When K2 Pt1 S2 in Immm is calculated with DFT (r2SCAN), the elastic constant (C11) is 137 GPa, the elastic constant (C12) is 29.0 GPa, the elastic constant (C13) is 16.7 GPa, the elastic constant (C22) is 62.5 GPa, the elastic constant (C23) is 16.7 GPa and the elastic constant (C33) is 62.7 GPa.
We ran DFT (r2SCAN) on Ba2 Bi1 Nb1 O6 in C2/m and found that its elastic constant (C44) is 22.8 GPa, its elastic constant (C55) is 68.1 GPa, its elastic constant (C66) is 29.0 GPa, its elastic constant (C15) is 9.8 GPa, its elastic constant (C25) is -17.2 GPa and its elastic constant (C35) is -13.5 GPa.
We ran r2SCAN+rVV10 on Sn1 Te2 Y3 in Immm and found that its elastic constant (C11) is 109 GPa, its elastic constant (C12) is 16.6 GPa, its elastic constant (C13) is 59.4 GPa, its elastic constant (C22) is 166 GPa, its elastic constant (C23) is 16.9 GPa and its elastic constant (C33) is 106 GPa.
When In1 S2 Sc4 in Cmcm is calculated with DFT (r2SCAN), the elastic constant (C44) is 38.4 GPa, the elastic constant (C55) is 54.8 GPa and the elastic constant (C66) is 81.8 GPa.